Calculated properties

When cubic AgIrLu2 (#225) is calculated with r2SCAN+rVV10, the density is 13.69 g/cm³, the energy above competing phases is 6 meV/atom, the cohesive energy is 5.68 eV/atom and the states at Fermi level is 0.50 per eV per atom.

We ran r2SCAN+U+rVV10 on trigonal ordered Rb1.5Na0.5CoBr4 (#164) and found that its electron mass (in the ab plane) is 32 m_e and its electron mass (along c) is 20 m_e.

When Na3AuO (Pm-3m) is calculated with r2SCAN + spin-orbit coupling, the valence spin splitting is 0.00 meV, the valence spin splitting coefficient α is 0.00 eV Å, the conduction spin splitting is 0.00 meV and the conduction spin splitting coefficient α is 0.00 eV Å.

We ran r2SCAN+rVV10 and r2SCAN on orthorhombic PbO (#39) and found that its mean longitudinal polar phonon is 37 meV.

We ran DFT (r2SCAN) on Y2In5Ga (Pbam) and found that its width of hyperbolic range is 0.00 eV and its mean interband ε2 from 800 to 2500 nm is 38.

We ran r2SCAN+rVV10+SOC on monoclinic GeSeTe (#12) (remark: doubtful: it includes the strain energy of another functional's geometry) and found that its formation energy is -0.06 eV/atom.

We ran GLLB-SC on trigonal AlSiO3 (#162) and found that its hole mass (harmonic mean over directions) is 0.979 m_e.

We ran DFT (r2SCAN) on Ni5PdTe8 (F-43m) and found that its volume is 22.3 Å³/atom.

When cubic Rh4InLiO8 (#216) is calculated with DFT (r2SCAN), the nearest neighbours (Rh–O) is 2.03 Å, the nearest neighbours (In–O) is 2.07 Å and the nearest neighbours (Li–O) is 2.07 Å.

When cubic AlAg2NaF6 (#225) is calculated with hybrid DFT (HSE06) (remark: doubtful), the hole mass (harmonic mean over directions) is 3.546 m_e.

When monoclinic Zn3Sb2As4 (#14) is calculated with r2SCAN+rVV10, the energy above competing phases is 7 meV/atom, the cohesive energy is 2.69 eV/atom and the states at Fermi level is 0.00 per eV per atom.

We ran r2SCAN shifted to the HSE06 gap on orthorhombic GaKH2 (#63) and found that its refractive index at 589 nm (along a) is 2.01, its refractive index at 589 nm (along b) is 2.08 and its refractive index at 589 nm (along c) is 4.64.

When AgGaHfS4 (Imma) is calculated with r2SCAN+rVV10, the magnetic moment is 0.00 μB/atom.

When rhombohedral Sn2GeS6 (#148) (at 4 GPa) is calculated with rev-vdW-DF2, the computed smallest direct gap is 1.086 eV.

When monoclinic Ga2SrGeN4 (#7) is calculated with DFT (r2SCAN), the formation energy is -0.63 eV/atom.

When rhombohedral ZnAg2IrSc4 (#166) is calculated with DFT (r2SCAN), the lattice constant a is 4.727 Å, the lattice constant c is 23.14 Å, the density is 7.264 g/cm³, the mean distance to the nearest neighbour is 2.826 Å, the shortest distance from Sc to its first shell of neighbours is 2.765 Å and the longest distance from Sc to its first shell of neighbours is 3.327 Å.

When CaNaSCl (R3m) is calculated with optPBE-vdW, the formation energy is -2.08 eV/atom.

We ran DFT (r2SCAN) on In2AsP(001) covered by RhIn and found that its interface energy is 0.71 J/m².

When orthorhombic NbTa2Ti5 (#42) is calculated with DFT (r2SCAN), the electrons per atom (filled shells, Ti 3d) is 2.9, the band centre from the Fermi level (filled shells, Ti 3d) is -1.33 eV, the electrons per atom (filled shells, Ta 5d) is 4.2, the band centre from the Fermi level (filled shells, Ta 5d) is -1.67 eV, the electrons per atom (filled shells, Nb 4d) is 4.5 and the band centre from the Fermi level (filled shells, Nb 4d) is -1.72 eV.

We ran DFT (r2SCAN) on a neutral phosphorus vacancy defect in orthorhombic La3PSe2 (#71) (30-atom host supercell, chemical potentials taken from the elemental phases) and found that its formation energy is 4.49 eV.

When a neutral boron vacancy defect in AlMoB MAB phase (μ_B at the B-rich limit) is calculated with DFT (r2SCAN), the unrelaxed formation energy is 1.31 eV and the change of net moment is 0.0 μB.

When orthorhombic NiMgO3 (#62) is calculated with hybrid DFT (HSE06), the computed least direct gap is 1.20 eV, the computed band gap with spin-orbit coupling is 1.11 eV and the computed least direct gap with spin-orbit coupling is 1.21 eV.

When monoclinic ZrY2Rb2S6 (#12) is calculated with r2SCAN+rVV10, the distance to the next valence band is 0.00 eV.

We ran DD-RSH-CAM on a hydrogen interstitial in orthorhombic Cd2GeP4 (#62) and found that its transition level above valence band (+1/-1) is 1.05 eV and its transition level below conduction band (+1/-1) is 0.21 eV.